DFT results

Compound; Symmetry; System; Theory; Remark; Result
Os₂Si₃; Pbcn; phosphorus-for-silicon substitution, Wyckoff position 8d at (0.13, 0.4, 0.4), chemical potential limit that minimizes the defect formation energy; r2SCAN with HSE06 band edges; -; "formation energy in the +1 charge state with the Fermi level at the valence band maximum -0.31 eV; formation energy in the 0 charge state with the Fermi level at the valence band maximum 1.11 eV"
Rh₄Sn₃Bi; Pm; -; r2SCAN meta-GGA; -; volume 19.2 Å^3/atom
Y₈BSe₄S₃; R3̄m; -; r2SCAN meta-GGA; -; ΔEf -1.99 eV per atom
Fr₂EuBr₄; I4/mmm; -; r2SCAN+rVV10; -; "electron density-of-states effective mass 0.24 m0; conduction band effective density of states Nc at 300 K 2.9e+18 cm⁻³; separation between the lowest conduction band and the next one of the same spin 0.20 eV; absolute energy difference between the majority- and minority-spin conduction band edges 0.05 eV; effective mass of holes 24 m0; density of states effective mass of holes 17 m0"
Ta₄SnC₂Se; P6̄m2; under uniaxial strain of -1.5% in the [11̄00] direction; GGA-PBEsol; doubtful; strain energy Es 2.473 meV/atom
TaW₃; Cmcm; -; r2SCAN meta-GGA; -; "small-sphere absorption in water over the 400–700 nm range 12 μm²/μm³; small-sphere absorption in water over the 700–1350 nm range 4.3 μm²/μm³"
C₂₂H₂₂O₄; P1̄; -; r2SCAN+rVV10; -; "single-crystal elastic constant C24 -0.2 GPa; single-crystal elastic constant C25 1.7 GPa; single-crystal elastic constant C26 -1.2 GPa; single-crystal elastic constant C34 2.4 GPa; single-crystal elastic constant C35 -8.9 GPa; single-crystal elastic constant C36 0.4 GPa"
CrSiF₆; P1̄; -; r2SCAN+SOC; -; mL(Cr) with the spin axis along [−0.74 1 −0.46] -0.038 μ_B
LaBiGeO₆; P312; neutral oxygen vacancy, oxygen-rich environment; r2SCAN+rVV10; -; formation enthalpy 1.84 eV
Rb4V6O12(TeO6)(TeO3)2; R-3c; -; r2SCAN meta-GGA; -; "average Rb Bader charge 0.91 e; average V Bader charge 2.25 e; average Te Bader charge 2.87 e; average O Bader charge -1.07 e"
Mo₂RhCo; Pmmm; -; PET-OMat-S (machine-learned potential); -; lowest optical phonon frequency at Γ (imaginary shown as negative) 115.6 1/cm
CaSnSe₂; P4/mmm; -; r2SCAN+rVV10; -; volume 26.4 Å^3/atom
Ba₃SrTe₄; Cmmm; T = 600 K; r2SCAN+rVV10; -; "median mean free path of heat-carrying phonons 16 nm; median heat-carrier speed 1.6 km/s; median relaxation time τ of the heat carriers 8.5 ps"
TlNb₃O₆(0001) surface; R3̄; -; r2SCAN+rVV10; -; VBM depth below vacuum 4.29 eV
Pt₅Sn₂; P4/mmm; -; r2SCAN meta-GGA; -; "minimum platinum–tin bond distance d_min 2.70 Å; smallest platinum–platinum separation d_min 2.83 Å"
B2 TiRe(110)/cubic lutetium oxide (110); -; -; r2SCAN+rVV10; this method failed a lab check: work of separation; work of separation (WoS) 1.64 J m-2
SrAg₂GeSi; I4mm; -; r2SCAN meta-GGA; -; D(E) averaged from about 0.2 eV below to about 0.2 eV above EF 0.288 states/eV per atom
umangite (Cu₃Se₂); -; -; HSE06 hybrid DFT; -; "maximum absolute local magnetic moment on Se (atomic-sphere integration) 0.16 μ_B; maximum absolute local magnetic moment on Cu (atomic-sphere integration) 0.15 μ_B"
KNaAsH; P3m1; on the lattice of KNaPH; DFT-LDA; doubtful; "ε∞ (isotropic average) 5.623; n_avg (long-wavelength limit, mean over directions) 2.371"
Bi₃Te₂S₂; C2/m; -; G0W0 from r2SCAN; -; "inelastic lifetime τ of 2 eV electrons in the G0W0 approximation 4.4 fs; electron IMFP at 2 eV (G0W0) 1.6 nm; electron IMFP at 5 eV (G0W0) 1.4 nm; inelastic lifetime τ of 2 eV holes in the G0W0 approximation 13.4 fs; G0W0 hole inelastic mean free path at 2 eV 2.91 nm"
Ga₂O₃–ZnO–SnO₂ glass (35.1 mol% Ga₂O₃, 45.9 mol% ZnO, 18.9 mol% SnO₂); -; -; r2SCAN+rVV10; a learned potential made the glass; "ρ 5.724 g/cm3; elastic modulus (E) 112.387 GPa; cation coordination number (mean) 4.740; average bond distance 1.957 Å; formation energy -1.839 eV per atom"
Cu₂InBSe₄; I4̄; tin-for-indium substitution; r2SCAN with HSE06 band edges; -; "unpaired-spin count for q = +1 0.00; unpaired-spin count for q = 0 1; unpaired-spin count for q = -1 0.00"
ZrGeF₆; P2/c; -; r2SCAN+rVV10 and r2SCAN; -; "Fröhlich α (electrons) 12.5; hole Fröhlich coupling constant 8.21; average LO phonon energy 46 meV"
C2H12FeN10O6; P-1; -; r2SCAN+rVV10; may be too low, without LO-TO splitting; max. phonon frequency 3344 1/cm
Ag2MnCl6; R-3; -; HSE06 hybrid DFT; -; maximum absolute local magnetic moment on Mn (atomic-sphere integration) 3.25 μ_B
In₂CrF₅; C2/m; -; r2SCAN+U+rVV10; -; magnetization M 0.00 μB per atom
MgAs₂Te₂Se₂; Pnma; -; derived from AMSET without the carriers' screening of phonons (r2SCAN's bands fitted to HSE06's, with spin-orbit coupling), and from the phonons' Boltzmann equation (r2SCAN+rVV10); -; peak n-type ZT at 300 K with the calculated lattice thermal conductivity 0.19
Ag₃Pd₃RhO₈; P1̄; -; HSE06 hybrid DFT; -; calculated bandgap energy 0.94 eV
MnCo2Al3; P4/mmm; -; r2SCAN meta-GGA; doubtful; ΔEf -0.46 eV per atom
Fe₂MnPd; Cmmm; -; HSE06 hybrid DFT; "not the ground state; doubtful"; volume 14.5 Å^3/atom
AgSnGaF₆; P3; (0001) biaxial strain, ε = -3%; BEEF-vdW; -; "strain energy Es 8.072 meV/atom; mean in-plane stress σ∥ (positive = tensile) -2.480 GPa"
W₂As₃; C2/m; -; r2SCAN meta-GGA; -; volume 17.5 Å^3/atom